With r²SCAN with HSE06 band edges, we obtain for a Li dopant on a Zn site in ZnMg2S3 (Cc) (in the growth environment that most promotes this defect) (remark: further charges may be stable) an E_form at the VBM (q = +1) of 1.20 eV, an E_form at the VBM (q = 0) of 1.16 eV and an E_form at the VBM (q = -1) of 2.17 eV. Calculations on a Mg dopant on a Ga site in ordered In0.75Ga0.25N (Cm) (in equilibrium with the competing phases the host would decompose into) with r²SCAN with HSE06 band edges yield an E_form at the VBM (q = 0) of 1.29 eV and an E_form at the VBM (q = -1) of 1.35 eV.